crystal & symmetry & case & functional & remark & result \\
\hline
SrUMoO$_6$ (strontium uranium molybdenum oxide) & C2/c & - & r²SCAN+U & - & electron density of states mass 33 m_e; effective density of conduction states at 300 K 4.8e+21 per cm³; distance to the next conduction band of its spin 0.00 eV; hole mass 5.6 m_e; hole density of states mass 5.5 m_e; effective density of valence states at 300 K 3.2e+20 per cm³ \\
EuSi$_6$ (europium silicide) & Cmcm & - & r²SCAN & - & volume 18.8 Å³ per atom \\
Hf$_3$NiPdAuAl$_3$ & P-6 & - & r²SCAN & - & bulk modulus 155 GPa \\
Co-Pd-Fe compound Co$_2$PdFe$_2$ & C2/m & - & EAM (force field) & - & volume 11.9 Å³ per atom \\
Mo-Ni-Pt compound MoNi$_5$Pt$_6$ & Immm & - & r²SCAN & - & field gradient Vzz (Mo) 1.15 ×10²¹ V/m²; quadrupole coupling size (Mo) 0.613 MHz; highest NQR line (Mo) 0.182 MHz \\
Hf2Zr2C3S & Cmmm & 1 + 1 superlattice & GGA-PBEsol & - & formation energy -1.11 eV per atom \\
Mg-Pd-Sn compound Mg$_5$Pd$_4$Sn & P4/mmm & - & r²SCAN & - & density of states within about 0.2 eV of the Fermi level 0.311 states/eV per atom \\
Ga3O3(PO4) & R3m & Cl on O's site, site 9b at 0.21 0.79 0.77 & r²SCAN with HSE06 band edges & - & transition level above valence band (+1/0) 5.37 eV; transition level below conduction band (+1/0) 0.06 eV \\
K$_3$ZnNi$_2$F$_9$ (potassium zinc nickel fluoride) & P-3m1 & - & r²SCAN+U & - & energy above hull 2 meV/atom; density 4.00 g/cm³ \\
Na3CeHo2S6 & C2/m & - & HSE & 4f levels left out & computed band gap 2.94 eV \\
FeAsO$_4$ & Imma & - & r²SCAN+U & - & computed band gap 2.55 eV \\
Pt$_{64}$B (platinum boride) & Fm-3m & spin polarization neglected & r²SCAN & - & density 21.01 g/cm³; cohesive energy 5.69 eV/atom; states at Fermi level 1.892 per eV per atom \\
Sn$_3$Se$_2$S$_2$ & C2/m & n-type carriers & r²SCAN with spin–orbit coupling & The undoped crystal's own electrons and holes change the coefficient by 10 μV/K or more up to 10¹⁸ per cm³ at 600 K and up to 10¹⁹ at 900 K, and the second set's often at heavier doping and lower temperature too. Those values hang on the gap, and on giving electrons and holes the same relaxation time. r2SCAN usually makes a gap too narrow. HSE06 gives these bands a gap of 0.94 eV & highest power factor over relaxation time (300 K) 7.9 ×10¹⁰ W/(m K² s); highest power factor over relaxation time (600 K) 22 ×10¹⁰ W/(m K² s); highest power factor over relaxation time (900 K) 36 ×10¹⁰ W/(m K² s) \\
Ru-Ir-Cu compound RuIrCu & P4/nmm & (100) surface, t$_{film}$ = 10.7 Å & r²SCAN+D3(BJ)-ATM & - & work function 4.58 eV \\
Zn3NiTe5 & P1 & - & r²SCAN+rVV10 & - & volume 26.7 Å³ per atom \\
NaCuZr$_2$F$_{11}$ (sodium copper zirconium fluoride) & P-1 & - & r²SCAN+U & - & energy above hull 11 meV/atom; density 3.78 g/cm³ \\
ZnAlAsS & R3m & - & r²SCAN+rVV10 & - & bulk modulus 77 GPa \\
PuI$_2$F$_4$ & P-1 & - & r²SCAN+rVV10 & - & magnetisation 0.32 T; spin polarisation at Fermi level 79 % \\
Cu$_9$In$_2$Ge (copper indium germanide) & P4/mmm & +2% (110) biaxial strain, out-of-plane dimension fixed & optB88-vdW & - & density of states within about 0.4 eV of the Fermi level 0.316 states/eV per atom \\
AgGaSiSe$_4$ & I-4 & H interstitial, defect formation energy minimized over growth conditions & r²SCAN+rVV10 with HSE06 band edges & - & formation energy with Fermi level at valence band top (charge +1) 0.46 eV; formation energy with Fermi level at valence band top (charge 0) 2.55 eV; formation energy with Fermi level at valence band top (charge -1) 3.32 eV \\
Mg$_{30}$NiFeO$_{32}$ (magnesium nickel iron oxide) & P4/mmm & at 600 kelvin & r²SCAN+U & - & frequency below which heat is carried (50%) 91 cm-1; frequency below which heat is carried (90%) 342 cm-1 \\
KClF$_6$ & R-3 & [11-20] axis strained uniaxially by +0.75% & r²SCAN & without LO-TO splitting & highest zone-center phonon frequency 573 cm⁻¹ \\
HgZnSe$_2$ (mercury zinc selenide) & Pna2$_1$ & (110) surface, outermost layer HgSe, subsurface HgSe, from the bulk band edges & HSE & - & surface ionization energy 5.88 eV \\
AgIn$_2$F$_7$ (silver indium fluoride) & R-3m & [0001] axis strained uniaxially by -2.25% & r²SCAN & - & volume 13.2 Å³ per atom \\